With HSE06, we obtain for HfZnIn2 (space group P4/mmm) a unit cell volume of 79.64 Å³ and a number of atoms in the cell of 4.
With LDA, we obtain for BaCaScTaO6 (space group F-43m) a unit cell volume (40 atoms) of 519.3 Å³.
With LDA, we obtain for half-Heusler CoNbSb (space group F-43m) a volume of the unit cell of 200.8 Å³ and a number of formula units Z of 4.
Calculations on MnNbO4 (space group I-4m2) with PBEsol yield a volume of the conventional unit cell of 142.7 Å³ and a number of atoms in the cell of 12.